1. KTe₂I₈ (C2/m): r²SCAN+rVV10 mean energy of the filled iodine 5p states measured from the Fermi level -2.08 eV
2. Ba₂LaGeS₅ (Cmc2₁): r²SCAN+rVV10 mean energy of the filled germanium 4s states measured from the Fermi level -9.04 eV, n(Ge 4p) per atom summed over filled states 2.1, n(S 3p) per atom summed over filled states 4.9, mean energy of the filled sulfur 3p states measured from the Fermi level -3.09 eV
3. TlNi₂S₂ (I4/mmm): r2SCAN meta-GGA mean energy of the filled sulfur 3p states measured from the Fermi level -4.51 eV
4. SrPb2As2 (R-3m): r²SCAN+rVV10 mean energy of the filled arsenic 4p states measured from the Fermi level -2.66 eV
5. Ba₂GaBi₅ (I4mm): r²SCAN+rVV10 mean energy of the filled bismuth 6s states measured from the Fermi level -10.82 eV, n(Bi 6p) per atom summed over filled states 3.5, mean energy of the filled bismuth 6p states measured from the Fermi level -2.44 eV
6. GaV2S4 (Imm2): r2SCAN meta-GGA mean energy of the filled sulfur 3p states measured from the Fermi level -3.83 eV
7. Tl₂MnSb₂S₆ (C2/m): r²SCAN+rVV10 mean energy of the filled antimony 5s states measured from the Fermi level -8.80 eV, n(Sb 5p) per atom summed over filled states 2.3, n(S 3p) per atom summed over filled states 4.6, mean energy of the filled sulfur 3p states measured from the Fermi level -3.23 eV
8. Zr₃Te₂S₄ (P3m1): r²SCAN+rVV10 mean energy of the filled sulfur 3p states measured from the Fermi level -3.89 eV